{"compound": "trigonal As2S6Sn3", "space_group": "P-3, #147", "system": "free holes", "method": "r²SCAN + spin-orbit coupling", "remark": "The undoped crystal's own electrons and holes change the coefficient by 10 μV/K or more up to 10¹⁸ per cm³ at 600 K and up to 10¹⁹ at 900 K, and the second set's often at heavier doping and lower temperature too. Those values hang on the gap, and on giving electrons and holes the same relaxation time. r2SCAN usually makes a gap too narrow. HSE06 gives these bands a gap of 0.76 eV", "thermoelectric power at 900 K and a carrier density of 1e+18 cm⁻³ [uV/K]": 102, "thermoelectric power at 900 K and a carrier density of 1e+19 cm⁻³ [uV/K]": 199, "thermoelectric power at 900 K and a carrier density of 1e+20 cm⁻³ [uV/K]": 110}
{"compound": "cubic perovskite lanthanum aluminum oxide", "system": "free holes", "method": "HSE06 + spin-orbit coupling", "thermoelectric power at 900 K and a carrier density of 1e+18 cm⁻³ [uV/K]": 865, "thermoelectric power at 900 K and a carrier density of 1e+19 cm⁻³ [uV/K]": 667, "thermoelectric power at 900 K and a carrier density of 1e+20 cm⁻³ [uV/K]": 469, "thermoelectric power at 900 K and a carrier density of 1e+21 cm⁻³ [uV/K]": 275}
{"compound": "Sc2O2S", "space_group": "P-3m1", "system": "electrons", "method": "HSE06 + spin-orbit coupling", "thermoelectric power at 900 K and a carrier density of 1e+18 cm⁻³ [uV/K]": -662, "thermoelectric power at 900 K and a carrier density of 1e+19 cm⁻³ [uV/K]": -464, "thermoelectric power at 900 K and a carrier density of 1e+20 cm⁻³ [uV/K]": -270, "thermoelectric power at 900 K and a carrier density of 1e+21 cm⁻³ [uV/K]": -105}
{"compound": "wurtzite-stannite Cu2HgS4Si", "system": "free carriers (electrons)", "method": "HSE06 + spin-orbit coupling", "thermoelectric power at 900 K and a carrier density of 1e+18 cm⁻³ [uV/K]": -467, "thermoelectric power at 900 K and a carrier density of 1e+19 cm⁻³ [uV/K]": -274, "thermoelectric power at 900 K and a carrier density of 1e+20 cm⁻³ [uV/K]": -120}
{"compound": "CuScZrSe4", "space_group": "Imma", "system": "electrons", "method": "HSE06 + spin-orbit coupling", "thermoelectric power at 900 K and a carrier density of 1e+18 cm⁻³ [uV/K]": -48, "thermoelectric power at 900 K and a carrier density of 1e+19 cm⁻³ [uV/K]": -194, "thermoelectric power at 900 K and a carrier density of 1e+20 cm⁻³ [uV/K]": -153}
{"compound": "orthorhombic Ag2SnTe3 (silver tin telluride)", "space_group": "Cmc2_1, #36", "system": "free carriers (electrons)", "method": "HSE06 + spin-orbit coupling", "thermoelectric power at 900 K and a carrier density of 1e+18 cm⁻³ [uV/K]": -171, "thermoelectric power at 900 K and a carrier density of 1e+19 cm⁻³ [uV/K]": -263, "thermoelectric power at 900 K and a carrier density of 1e+20 cm⁻³ [uV/K]": -186, "thermoelectric power at 900 K and a carrier density of 1e+21 cm⁻³ [uV/K]": -83}
{"compound": "orthorhombic ordered BiTe0.5S2.5", "space_group": "Cmcm, #63", "system": "free holes", "method": "HSE06 + spin-orbit coupling", "thermoelectric power at 900 K and a carrier density of 1e+18 cm⁻³ [uV/K]": -214, "thermoelectric power at 900 K and a carrier density of 1e+19 cm⁻³ [uV/K]": 146, "thermoelectric power at 900 K and a carrier density of 1e+20 cm⁻³ [uV/K]": 300, "thermoelectric power at 900 K and a carrier density of 1e+21 cm⁻³ [uV/K]": 130}
{"compound": "orthorhombic AsLaS", "space_group": "Pnma, #62", "system": "free carriers (electrons)", "method": "HSE06 + spin-orbit coupling", "thermoelectric power at 900 K and a carrier density of 1e+18 cm⁻³ [uV/K]": -34, "thermoelectric power at 900 K and a carrier density of 1e+19 cm⁻³ [uV/K]": -73, "thermoelectric power at 900 K and a carrier density of 1e+20 cm⁻³ [uV/K]": -113}
{"compound": "Sr(NO3)2", "space_group": "Pa-3", "system": "holes", "method": "r²SCAN + spin-orbit coupling", "remark": "The holes are so heavy that they may hop rather than move in bands, which the calculation assumes", "thermoelectric power at 900 K and a carrier density of 1e+18 cm⁻³ [uV/K]": 876, "thermoelectric power at 900 K and a carrier density of 1e+19 cm⁻³ [uV/K]": 678, "thermoelectric power at 900 K and a carrier density of 1e+20 cm⁻³ [uV/K]": 479, "thermoelectric power at 900 K and a carrier density of 1e+21 cm⁻³ [uV/K]": 281}
{"compound": "tetragonal BiCa4SSb", "space_group": "I4mm, #107", "system": "free holes", "method": "HSE06 + spin-orbit coupling", "thermoelectric power at 900 K and a carrier density of 1e+18 cm⁻³ [uV/K]": 537, "thermoelectric power at 900 K and a carrier density of 1e+19 cm⁻³ [uV/K]": 348, "thermoelectric power at 900 K and a carrier density of 1e+20 cm⁻³ [uV/K]": 174, "thermoelectric power at 900 K and a carrier density of 1e+21 cm⁻³ [uV/K]": 55}
{"compound": "ε-indium sulphide", "system": "free carriers (electrons)", "method": "r²SCAN + spin-orbit coupling", "thermoelectric power at 900 K and a carrier density of 1e+18 cm⁻³ [uV/K]": -352, "thermoelectric power at 900 K and a carrier density of 1e+19 cm⁻³ [uV/K]": -172}
{"compound": "YAgO2", "space_group": "P63/mmc", "system": "electrons", "method": "r²SCAN + spin-orbit coupling", "thermoelectric power at 900 K and a carrier density of 1e+18 cm⁻³ [uV/K]": -589, "thermoelectric power at 900 K and a carrier density of 1e+19 cm⁻³ [uV/K]": -392, "thermoelectric power at 900 K and a carrier density of 1e+20 cm⁻³ [uV/K]": -202}
{"compound": "tetragonal Ba3Hf2O5S2", "space_group": "I4/mmm, #139", "system": "free holes", "method": "HSE06 + spin-orbit coupling", "thermoelectric power at 900 K and a carrier density of 1e+18 cm⁻³ [uV/K]": 787, "thermoelectric power at 900 K and a carrier density of 1e+19 cm⁻³ [uV/K]": 588, "thermoelectric power at 900 K and a carrier density of 1e+20 cm⁻³ [uV/K]": 390, "thermoelectric power at 900 K and a carrier density of 1e+21 cm⁻³ [uV/K]": 190}
{"compound": "tetragonal AgAlGeTe4", "space_group": "I-4, #82", "system": "free holes", "method": "r²SCAN + spin-orbit coupling", "remark": "The undoped crystal's own electrons and holes change the coefficient by 10 μV/K or more up to 10¹⁸ per cm³ at 600 K and up to 10¹⁹ at 900 K, and the second set's often at heavier doping and lower temperature too. Those values hang on the gap, and on giving electrons and holes the same relaxation time. r2SCAN usually makes a gap too narrow. HSE06 gives these bands a gap of 0.88 eV", "thermoelectric power at 900 K and a carrier density of 1e+18 cm⁻³ [uV/K]": 56, "thermoelectric power at 900 K and a carrier density of 1e+19 cm⁻³ [uV/K]": 365, "thermoelectric power at 900 K and a carrier density of 1e+20 cm⁻³ [uV/K]": 256, "thermoelectric power at 900 K and a carrier density of 1e+21 cm⁻³ [uV/K]": 122}
{"compound": "pyrochlore yttrium hafnate", "space_group": "Fd-3m, #227", "system": "free holes", "method": "r²SCAN + spin-orbit coupling", "thermoelectric power at 900 K and a carrier density of 1e+18 cm⁻³ [uV/K]": 798, "thermoelectric power at 900 K and a carrier density of 1e+19 cm⁻³ [uV/K]": 599, "thermoelectric power at 900 K and a carrier density of 1e+20 cm⁻³ [uV/K]": 402, "thermoelectric power at 900 K and a carrier density of 1e+21 cm⁻³ [uV/K]": 210}
{"compound": "Cs2Ni3S4", "space_group": "P63/mmc", "system": "holes", "method": "r²SCAN + spin-orbit coupling", "remark": "The undoped crystal's own electrons and holes change the coefficient by 10 μV/K or more up to 10¹⁹ per cm³ at 900 K, and the second set's often at heavier doping and lower temperature too. Those values, of which some even have their sign reversed, hang on the gap, and on giving electrons and holes the same relaxation time. r2SCAN usually makes a gap too narrow", "thermoelectric power at 900 K and a carrier density of 1e+18 cm⁻³ [uV/K]": -380, "thermoelectric power at 900 K and a carrier density of 1e+19 cm⁻³ [uV/K]": 434, "thermoelectric power at 900 K and a carrier density of 1e+20 cm⁻³ [uV/K]": 394, "thermoelectric power at 900 K and a carrier density of 1e+21 cm⁻³ [uV/K]": 198}
{"compound": "monoclinic F5OSn2", "space_group": "C2/m, #12", "system": "free carriers (electrons)", "method": "HSE06 + spin-orbit coupling", "thermoelectric power at 900 K and a carrier density of 1e+18 cm⁻³ [uV/K]": -546, "thermoelectric power at 900 K and a carrier density of 1e+19 cm⁻³ [uV/K]": -350, "thermoelectric power at 900 K and a carrier density of 1e+20 cm⁻³ [uV/K]": -166}
{"compound": "monoclinic rubidium disilicate", "space_group": "C2/c, #15", "system": "free holes", "method": "r²SCAN + spin-orbit coupling", "remark": "The holes are so heavy that they may hop rather than move in bands, which the calculation assumes", "thermoelectric power at 900 K and a carrier density of 1e+18 cm⁻³ [uV/K]": 807, "thermoelectric power at 900 K and a carrier density of 1e+19 cm⁻³ [uV/K]": 608, "thermoelectric power at 900 K and a carrier density of 1e+20 cm⁻³ [uV/K]": 410, "thermoelectric power at 900 K and a carrier density of 1e+21 cm⁻³ [uV/K]": 213}
{"compound": "tetragonal ordered Cd0.5Zn0.5Se", "space_group": "P-4m2, #115", "system": "free holes", "method": "HSE06 + spin-orbit coupling", "thermoelectric power at 900 K and a carrier density of 1e+18 cm⁻³ [uV/K]": 662, "thermoelectric power at 900 K and a carrier density of 1e+19 cm⁻³ [uV/K]": 465, "thermoelectric power at 900 K and a carrier density of 1e+20 cm⁻³ [uV/K]": 277, "thermoelectric power at 900 K and a carrier density of 1e+21 cm⁻³ [uV/K]": 127}
{"compound": "triclinic AgZn3GaS5 (silver zinc gallium sulfide)", "space_group": "P1, #1", "system": "free carriers (electrons)", "method": "HSE06 + spin-orbit coupling", "thermoelectric power at 900 K and a carrier density of 1e+18 cm⁻³ [uV/K]": -436, "thermoelectric power at 900 K and a carrier density of 1e+19 cm⁻³ [uV/K]": -243, "thermoelectric power at 900 K and a carrier density of 1e+20 cm⁻³ [uV/K]": -89}
{"compound": "orthorhombic Ga2GeNa2S6", "space_group": "Fdd2, #43", "system": "free holes", "method": "r²SCAN + spin-orbit coupling", "thermoelectric power at 900 K and a carrier density of 1e+18 cm⁻³ [uV/K]": 799, "thermoelectric power at 900 K and a carrier density of 1e+19 cm⁻³ [uV/K]": 601, "thermoelectric power at 900 K and a carrier density of 1e+20 cm⁻³ [uV/K]": 404, "thermoelectric power at 900 K and a carrier density of 1e+21 cm⁻³ [uV/K]": 214}
{"compound": "MgCdSe2", "space_group": "Cm", "system": "electrons", "method": "HSE06 + spin-orbit coupling", "thermoelectric power at 900 K and a carrier density of 1e+18 cm⁻³ [uV/K]": -413, "thermoelectric power at 900 K and a carrier density of 1e+19 cm⁻³ [uV/K]": -222, "thermoelectric power at 900 K and a carrier density of 1e+20 cm⁻³ [uV/K]": -78}
{"compound": "trigonal Ca3Mg2Cu2As4 (calcium magnesium copper arsenide)", "space_group": "P-3m1, #164", "system": "free carriers (electrons)", "method": "r²SCAN + spin-orbit coupling", "remark": "The undoped crystal's own electrons and holes change the coefficient by 10 μV/K or more up to 10¹⁸ per cm³ at 600 K and up to 10¹⁹ at 900 K, and the second set's often at heavier doping and lower temperature too. Those values, of which some even have their sign reversed, hang on the gap, and on giving electrons and holes the same relaxation time. r2SCAN usually makes a gap too narrow. HSE06 gives these bands a gap of 0.87 eV", "thermoelectric power at 900 K and a carrier density of 1e+18 cm⁻³ [uV/K]": 59, "thermoelectric power at 900 K and a carrier density of 1e+19 cm⁻³ [uV/K]": -276, "thermoelectric power at 900 K and a carrier density of 1e+20 cm⁻³ [uV/K]": -312, "thermoelectric power at 900 K and a carrier density of 1e+21 cm⁻³ [uV/K]": -152}
{"compound": "orthorhombic BiCuZrS4 (bismuth copper zirconium sulfide)", "space_group": "Imma, #74", "system": "free holes", "method": "HSE06 + spin-orbit coupling", "thermoelectric power at 900 K and a carrier density of 1e+18 cm⁻³ [uV/K]": 492, "thermoelectric power at 900 K and a carrier density of 1e+19 cm⁻³ [uV/K]": 466, "thermoelectric power at 900 K and a carrier density of 1e+20 cm⁻³ [uV/K]": 276, "thermoelectric power at 900 K and a carrier density of 1e+21 cm⁻³ [uV/K]": 114}